{"formula": "GeSi5N8", "sg": "Pm", "xc": "SevenNet-0 (machine-learned potential)", "conventional cell volume (14 atoms) [Å³]": 153.1}
{"formula": "TlZnCrF6", "sg": "P312", "xc": "r²SCAN+U", "conventional cell volume [Å³]": 146.3, "number of formula units Z": 1}
{"formula": "K4CrAgAs3", "sg": "P21/m", "xc": "r²SCAN", "volume of the unit cell (Z = 2) [Å³]": 558.7}
{"formula": "SrAuZnSi2", "sg": "F222", "xc": "PET-OMat-S (machine-learned potential)", "cell volume [Å³]": 393.3, "number of atoms in the cell": 20}
{"formula": "strontium magnesium selenide SrMg3Se4", "sg": "Pm-3m", "xc": "PBEsol", "cell volume V [Å³]": 185.5, "number of formula units Z": 1}
{"formula": "Rb2MoBr6", "sg": "Fm-3m", "xc": "rVV10+U", "cell volume [Å³]": 1137, "number of atoms in the cell": 36}
{"formula": "intermetallic PtAu", "sg": "Pm-3m", "xc": "HSE06", "conventional cell volume (Z = 1) [Å³]": 32.71, "volume per atom [Å³]": 16.35}
{"formula": "BaSrLaTaO6", "sg": "Cm", "xc": "mBEEF", "unit cell volume [Å³]": 313.9, "number of atoms in the cell": 20}
{"formula": "Zn4SeSTe2", "sg": "I-4", "xc": "SevenNet-l3i5 (machine-learned potential)", "unit cell volume [Å³]": 407.6, "number of formula units Z": 2, "volume per atom [Å³]": 25.47}
{"formula": "iridium tin telluride IrSnTe", "sg": "P21/c", "xc": "PBEsol", "unit-cell volume (Z = 4) [Å³]": 266.9}
{"formula": "intermetallic YNi6Pd6", "sg": "Immm", "xc": "r²SCAN", "unit cell volume [Å³]": 359.1, "number of atoms in the cell": 26}
{"formula": "tantalum rhenium telluride TaReTe4", "sg": "Pmmn", "xc": "r²SCAN+rVV10", "unit cell volume [Å³]": 312.8, "number of formula units Z": 2, "volume per atom [Å³]": 26.07}
{"formula": "ZrHfRu", "sg": "I4mm", "xc": "r²SCAN+SOC", "unit cell volume (6 atoms) [Å³]": 112.3, "volume per atom [Å³]": 18.72}
{"formula": "Ca3MgAs2N6", "sg": "P1", "xc": "r²SCAN", "unit cell volume (Z = 1) [Å³]": 171.1}
{"formula": "Zn4In5RhV2O18", "sg": "C2/m", "xc": "HSE06", "cell volume [Å³]": 693.6, "number of formula units Z": 2, "volume per atom [Å³]": 11.56}
{"formula": "Zn(OH)2·H2O", "sg": "P21", "xc": "r²SCAN+rVV10", "unit cell volume (Z = 2) [Å³]": 119.0, "volume per atom [Å³]": 7.440}
{"formula": "Ta2NbC3", "sg": "P-6", "xc": "PBE", "unit cell volume [Å³]": 73.42, "number of atoms in the cell": 6}
{"formula": "rhodium aluminum silicide Rh2AlSi2", "sg": "P-3m1", "xc": "r²SCAN", "volume of the unit cell (5 atoms) [Å³]": 71.80, "volume per atom [Å³]": 14.36}
{"formula": "AgInSeTe", "sg": "R3m", "xc": "TM", "cell volume (hexagonal axes) [Å³]": 367.2, "number of atoms in the cell": 12}
{"formula": "intermetallic MnAu5", "sg": "Cmmm", "xc": "r²SCAN+rVV10", "volume of the conventional unit cell [Å³]": 202.9, "number of formula units Z": 2}
{"formula": "BaRu4B4", "sg": "P42/n", "xc": "r²SCAN", "volume of the unit cell (18 atoms) [Å³]": 235.3, "volume per atom [Å³]": 13.07}
{"formula": "SnSeTe", "sg": "P63mc", "xc": "rev-vdW-DF2", "volume of the unit cell (6 atoms) [Å³]": 177.1}
{"formula": "barium nickel molybdenum oxide BaNiMo2O8", "sg": "R-3", "xc": "r²SCAN+U", "volume of the unit cell (hexagonal axes, 36 atoms) [Å³]": 510.8, "volume per atom [Å³]": 14.19}
{"formula": "W3VS2Se6", "sg": "Pm", "xc": "GFN1-xTB (tight binding)", "unit cell volume (12 atoms) [Å³]": 211.2}
{"formula": "scandium indium nitride ScInN2", "sg": "P4/mmm", "xc": "PBEsol", "unit cell volume [Å³]": 47.76, "number of formula units Z": 1}
{"formula": "KBF2(OH)2", "sg": "Cc", "xc": "r²SCAN+rVV10", "unit cell volume (Z = 4) [Å³]": 357.1, "volume per atom [Å³]": 11.16}
{"formula": "K2NiF4-type Ba2ZrO4", "xc": "r²SCANh", "unit cell volume (14 atoms) [Å³]": 235.8}
{"formula": "Ge3C5", "sg": "P-43m", "xc": "SevenNet-0 (machine-learned potential)", "volume of the conventional unit cell [Å³]": 81.89, "number of atoms in the cell": 8}
{"formula": "sodium barium plutonium chloride Na2BaPuCl8", "sg": "P2/m", "xc": "r²SCAN+U", "unit cell volume [Å³]": 366.6, "number of atoms in the cell": 12, "volume per atom [Å³]": 30.55}
{"formula": "aluminum nitride AlN", "xc": "r²SCAN", "unit cell volume [Å³]": 41.60, "number of atoms in the cell": 4}
{"formula": "PtCu2Zn8", "sg": "Imm2", "xc": "r²SCAN", "cell volume [Å³]": 305.6, "number of formula units Z": 2}
{"formula": "BaNbAsO6", "sg": "P312", "xc": "r²SCAN", "volume of the conventional unit cell [Å³]": 132.4, "number of formula units Z": 1}